DFT results

intermetallic Nb₁₂Pd₃In [Pmmm, orthorhombic], neutral niobium monovacancy (V_Nb) (site 4 of 5), 32-atom cell, from the pure elements; HSE06 hybrid DFT (remark: doubtful: it includes the strain energy of another functional's geometry); defect formation energy 2.60 eV
MnSi₂B₂O₈ [P-3, trigonal]; r2SCAN+U; theoretical density 3.33 g/cm³; energy relative to competing phases 27 meV atom⁻¹